## hexagonal close-packed Al
HSE06 results
remark: doubtful: it includes the strain energy of another functional's geometry
total energy with respect to the face-centered cubic phase: 40.79 meV per atom